Simulation summary

| Compound | Space group | Functional | Result |
|---|---|---|---|
| film of Pt2Si on O-terminated diamond(100) | - | r2SCAN meta-GGA | interface energy -1.58 J/m2 |
| Al4NiZnO8 | R3m, rhombohedral | HSE06 hybrid DFT | high-frequency dielectric constant 3.23; index of refraction 1.80; double refraction 0.007; below-gap reflectance 0.081; α_e 13.5 Å³ per formula unit |
| Pu2CuAgO8 | P-1, triclinic | r2SCAN+U | volume per atom 13 Å3/atom |
| Y2CaC | R-3m, rhombohedral | r2SCAN meta-GGA | theoretical density 3.46 g/cm^3; E_hull (compound itself excluded from the hull) 94 meV atom⁻¹; E_coh per atom 4.70 eV/atom; electronic density of states at the Fermi level N(E_F) 0.43 per eV per atom |
| V3S | I-42m | r2SCAN meta-GGA | a-axis resistivity at 300 K 240 μΩ-cm; c-axis resistivity at 300 K 130 μΩ-cm |
| Pt2IrLa8 | C2/m, monoclinic | r2SCAN meta-GGA | nearest-neighbour La–Ir distance 2.80 angstrom; nearest-neighbour La–Pt distance 3.01 angstrom |
| AlBeNa3Si2O8 | P2_12_12, orthorhombic | r2SCAN meta-GGA | B_0 80 GPa |
| YKFr2Br6 | Fm-3m, cubic | PET-MAD-S 1.6 (machine-learned potential) | formation energy -2.2 eV/atom |